Compound	Symmetry	Case	Functional	Remark	Calculated electronic band gap [eV]
NbRhF₈	C2/m	-	r²SCAN+rVV10	-	0.61
BaGa4Al3	P4/mmm	-	vdW-DF-C09	-	0.00
ZnAu₄Pd	C2/m	-	HSE06	-	0.00
PtBaS₃	P6₃/mmc	-	r2SCAN	-	0.93
CaB₂C₆	Fmm2	-	HSE06	-	1.02
Al₃Ti₃Co₂	P4/mmm	-	HSE06	-	0.00
ZnAg₂GeTe₄	I-42m	-	HSE06	doubtful	0.37
GaAuAg	P-6m2	-	r2SCAN	-	0.00
Sn₂Si₄GeC	Cmm2	-	HSE06	-	0.00
Ti4V2N3S3	C2/c	-	HSE06	-	0.00
Mg2Zn3Ga	Cm	-	r2SCAN	-	0.00
Ho2CuGe6	Amm2	-	r2SCAN	4f levels left out	0.00
CoZrP	P2₁/m	-	r2SCAN	-	0.00
ZrAgZn2	F-43m	-	HSE06	-	0.00
Cu5Sc5O13	P1	-	HSE06	-	0.81
Sm3FeGaS7	P63	-	HSE06	4f levels left out	2.50
ordered Zn₀.₂Hg₀.₈Se	I-4m2	-	PBEsol+D3(BJ)	-	0.00
Fe₂AgBr₈	C2/m	-	HSE06	-	0.76
Rh₂YMgSi₂	P-3m1	-	HSE06	-	0.00
Mg3CdO4	C2/m	on the lattice of Mg3ZnO4	DD-r²SCANH	-	6.16
AlCrF6	P-31c	-	HSE06	-	5.93
Ni₄Ca₂As₃P	P-4m2	-	HSE06	-	0.00
RhMnAs₂	Pmn2₁	-	r2SCAN	-	0.00
PdI₂O₆	Pbca	r2SCAN+rVV10 optimized structure	an optimally tuned hybrid with spin-orbit coupling	-	3.37